Calculated properties

Calculations on BiLaO3 (R3c) with DFT (PBEsol) yield a cell volume (hexagonal axes) of 499.1 Å³ and a number of formula units Z of 6.